Simulation summary

Formula  Space group  System  Functional  Remark  Net moment [μB/atom]
FeGaMo  No. 44  parallel spin configuration  mBEEF  -  0.51
Fe4Ge2Mn5Se5  No. 139  -  r²SCAN  the magnetic order is undecided  0.94
Al2GeNbPt3Ti2  No. 44  -  r²SCAN  the magnetic order is undecided  0.09
Au3GeV12  No. 47  -  r²SCAN  -  0.00
MnS  R-3m  -  r2SCAN+rVV10  -  0.00
h-LuMnO3  No. 185  -  AM05  -  0.27
As2NiRb2  No. 63  -  r2SCANh  -  0.00
Ge2Te3  No. 166  -  rev-vdW-DF2  -  0.00
MnO4Pb2  No. 114  -  r2SCAN+U  -  0.00
ZrMnSi2  Pbam  -  r²SCAN  -  0.00
EuMnOSe  Cmc21  -  r²SCAN  -  0.00
AgPd3  No. 65  -  r²SCAN  -  0.12